Computed values

Compound; Space group; Functional; Result
trigonal ZnHgSSe; P3m1, trigonal; MACE-MPA-0+D3(BJ) (machine-learned potential); "volume of the unit cell 97.34 Å³; number of formula units Z 1"
Ga7P3N3Sb; R3m; r2SCAN; "volume of the unit cell (hexagonal axes, Z = 3) 725.3 Å³; volume per atom 17.27 Å³"
Al2Sn2SeS3; Fmm2; MACE-MPA-0 (machine-learned potential); "volume of the unit cell 786.5 Å³; number of formula units Z 4"
orthorhombic intermetallic CaMg₅Cu₂; Immm, orthorhombic; PET-MAD-S 1.6 (machine-learned potential); "volume of the unit cell 347.2 Å³; number of atoms in the cell 16; volume per atom 21.70 Å³"